First-principles data

## C<sub>15</sub>H<sub>12</sub>AuNO<sub>2</sub> (#2)
r²SCAN+rVV10 results
electrons per atom (filled shells, C 2p): 2.8
band centre from the valence band top (filled shells, C 2p): -4.65 eV
electrons per atom (filled shells, O 2p): 4.4
band centre from the valence band top (filled shells, O 2p): -3.84 eV

## Y<sub>2</sub>Zn<sub>3</sub>Ge (#25)
r2SCAN results
electrons per atom (filled shells, Ge 4p): 3.6
band centre from the Fermi level (filled shells, Ge 4p): -2.66 eV

## Sc<sub>5</sub>TiCu<sub>6</sub> (#71)
r2SCAN results
electrons per atom (filled shells, Sc 3d): 2.0
band centre from the Fermi level (filled shells, Sc 3d): -1.93 eV
electrons per atom (filled shells, Ti 3d): 3.0
band centre from the Fermi level (filled shells, Ti 3d): -1.81 eV
electrons per atom (filled shells, Cu 3d): 9.7
band centre from the Fermi level (filled shells, Cu 3d): -3.45 eV

## Y<sub>3</sub>Co<sub>3</sub>Ru (#63)
r2SCAN results
electrons per atom (filled shells, Y 4d): 2.1
band centre from the Fermi level (filled shells, Y 4d): -2.01 eV
electrons per atom (filled shells, Co 3d): 7.8
band centre from the Fermi level (filled shells, Co 3d): -2.28 eV
electrons per atom (filled shells, Ru 4d): 7.5
band centre from the Fermi level (filled shells, Ru 4d): -2.27 eV

## Mg<sub>7</sub>Rh<sub>2</sub>In<sub>2</sub> (#71)
r2SCAN results
electrons per atom (filled shells, Rh 4d): 8.9
band centre from the Fermi level (filled shells, Rh 4d): -2.25 eV
electrons per atom (filled shells, In 5s): 1.5
band centre from the Fermi level (filled shells, In 5s): -5.78 eV
electrons per atom (filled shells, In 5p): 3.1
band centre from the Fermi level (filled shells, In 5p): -2.55 eV

## MgFe2Cr3O8 (Cm)
r²SCAN+U results
electrons per atom (filled shells, Fe 3d): 5.9
band centre from the valence band top (filled shells, Fe 3d): -5.14 eV
electrons per atom (filled shells, Cr 3d): 4.1
band centre from the valence band top (filled shells, Cr 3d): -2.95 eV
electrons per atom (filled shells, O 2p): 5.2
band centre from the valence band top (filled shells, O 2p): -4.37 eV

## Pd<sub>4</sub>AuBi (#12)
r2SCAN results
electrons per atom (filled shells, Pd 4d): 9.4
band centre from the Fermi level (filled shells, Pd 4d): -2.47 eV
electrons per atom (filled shells, Au 5d): 9.7
band centre from the Fermi level (filled shells, Au 5d): -4.34 eV
electrons per atom (filled shells, Bi 6s): 1.7
band centre from the Fermi level (filled shells, Bi 6s): -11.36 eV

## KCdAcCl<sub>6</sub> (#163)
r²SCAN+rVV10 results
electrons per atom (filled shells, K 3p): 6.0
band centre from the valence band top (filled shells, K 3p): -10.76 eV
electrons per atom (filled shells, Cd 4d): 10
band centre from the valence band top (filled shells, Cd 4d): -6.06 eV
electrons per atom (filled shells, Ac 6d): 1.5
electrons per atom (filled shells, Ac 5f): 0.5